With DFT (r2SCAN), we obtain for Rh2Y3Li (space group #164) an average Bader volume per Li atom of 3.8 Å³, an average Bader volume per Y atom of 17.3 Å³ and an average Bader volume per Rh atom of 34.8 Å³. With r²SCAN+rVV10, we obtain for ZnBiO2F (space group #99) (at 300 K) a lattice thermal conductivity (κ_l) along [100] of 5.6 W/m·K, a lattice thermal conductivity along [010] of 5.6 W/m·K and a lattice thermal conductivity κ_l in the c direction of 2.1 W/m·K. With hybrid DFT (HSE06), we obtain for the (001) surface of Ba3MgGeN4 (space group Pnna) (ending in 3 Ba over 2 N, from the bulk band edges) a surface ionization energy of 2.4 eV. With DFT (r2SCAN), we obtain for IrSr6O (space group #162) (+1.6% uniaxial strain along [0001]) a lattice parameter a of 7.211 angstrom, a unit cell dimension c of 7.231 angstrom, a D_calc of 3.743 g/cc, an avg. NN distance r_NN of 2.715 angstrom, a shortest bond length from Ir to its first coordination sphere of 2.881 angstrom and a longest center-to-vertex distance in the Ir coordination polyhedron of 2.881 angstrom. Calculations on orthorhombic perovskite-type LaScO3(100) with a Mg(0001) overlayer with r²SCAN+rVV10 with HSE06 band edges yield a Φ_Bn of 1.50 eV. Calculations on γ-GaSe with ensemble Monte Carlo (on r²SCAN's valleys corrected by HSE06) yield a drift velocity of electrons in an electric field of 100 kV/cm of 0.68 10⁷ cm/s. With r²SCAN+U, we obtain for CrMgSi4O10 (space group #130) a magnitude of e²qQ/h at the Cr site of 16.4 MHz, a maximum chromium nuclear quadrupole resonance (NQR) frequency of 8.18 MHz, a Si-site V_zz of -2.77 ×10²¹ V/m² and an EFG asymmetry (Si) of 0.30. With DFT (r2SCAN), we obtain for MoB3 (space group #166) a highest phonon energy ħω_max of 120 meV. Calculations on amorphous As44S29Se27 with DFT (r2SCAN) (remark: a learned potential made the glass) yield a static dielectric constant of 9.636. Calculations on Ni4CoZr (space group #216) (double counting: fixed, bands: r2scan, kelvin: 600) with r²SCAN+DMFT at 600 K with a fixed double counting, paramagnetic yield a band gap of the paramagnetic state from DMFT of 0.0 eV, a largest long-lived local moment along one axis in paramagnetic DMFT of 1.58 μB and a largest instantaneous local magnetic moment along one axis from DMFT of 1.82 μB. With r²SCAN+rVV10, we obtain for C20H10F10 (space group P-1) a carbon 2p occupation number per atom of 2.5, a DOS-weighted average of E − E_VBM over occupied C 2p states of -5.25 eV, a hydrogen 1s occupation number per atom of 0.7, a DOS-weighted average of E − E_VBM over occupied H 1s states of -5.79 eV, a fluorine 2p occupation number per atom of 5.1 and a DOS-weighted average of E − E_VBM over occupied F 2p states of -6.70 eV. Calculations on RhZrLa (space group #129) with DFT (r2SCAN) yield an incompressibility of 87 GPa. With TASK, we obtain for Be2Ge2P3Bi (space group C2) a directionally averaged hole effective mass (harmonic mean) of 0.203 m_e. With DFT (r2SCAN), we obtain for Pb3V2O8 (space group P21/c) an elastic tensor component C46 of -1.9 GPa. With r²SCAN+rVV10, we obtain for C22H30MnN12O8 (space group #2) a manganese 3d occupation number per atom of 5.2, a DOS-weighted average of E − E_VBM over occupied Mn 3d states of -1.81 eV, a carbon 2p occupation number per atom of 2.4, a DOS-weighted average of E − E_VBM over occupied C 2p states of -6.45 eV, an oxygen 2p occupation number per atom of 4.8 and a DOS-weighted average of E − E_VBM over occupied O 2p states of -5.35 eV. Calculations on HP-clinoenstatite MgSiO3 with SCAN0 yield a calculated smallest direct gap of 7.968 eV. In the lab, MgSiO3 (enstatite, Pbca) shows a band gap of 8.8 eV (300 K, normal-incidence specular reflectance). Calculations on In2Zn2CdO6 (space group #160) (at 5 GPa) with DFT (r2SCAN) yield a lowest zone-center optical phonon frequency (negative if imaginary) of 37.42 cm-1. With HSE12s, we obtain for monoclinic L-histidine (C6H9N3O2) an effective mass of electrons of 3.17 m_e. Calculations on Cu2GaBSe4 (space group I-4) (at 600 K) with DFT (r2SCAN) yield a lattice thermal conductivity (κ_l) along [100] of 2.5 W/m·K, a lattice thermal conductivity along [010] of 2.5 W/m·K and a lattice thermal conductivity κ_l in the c direction of 2.6 W/m·K. With DFT (r2SCAN), we obtain for AlRhMn6 (space group #38) a mean atomic volume of 14 Å³ per atom. Calculations on NbAuS2 (space group #187) with DFT (r2SCAN) yield a Pugh ratio (K/G) of 2.36, a longitudinal speed of sound of 4.79 km s⁻¹, a shear sound velocity of 2.49 km s⁻¹, a Debye velocity of 2.79 km s⁻¹, a T_Debye of 313 K and a glass limit of κ_lat of 0.77 W/m·K. With r²SCAN+rVV10, we obtain for LaRb3Br6 (space group #14) an energy separation between the two highest valence bands of 0.00 eV. With r²SCAN+U+rVV10 shifted to the HSE06 gap, we obtain for VKSbI6 (space group #149) a photon energy at which the direct absorption coefficient reaches 1 μm⁻¹ of 2.78 eV, a calculated energy difference ΔE (absorption onset minus band gap) of 0.12 eV, a photon energy at which the direct absorption coefficient reaches 10 μm⁻¹ of 2.94 eV, an α_direct at λ = 589 nm of 0.00 per μm and an ideal solar conversion efficiency of a 0.5 micron thick PV cell without phonon-assisted absorption of 7.0 %. With r²SCAN+rVV10, we obtain for BiKGeTe3 (space group #156) a nearest-neighbour Ge–Te distance of 2.91 angstrom, a nearest-neighbour Bi–Te distance of 3.14 angstrom and a nearest-neighbour K–Te distance of 3.48 angstrom.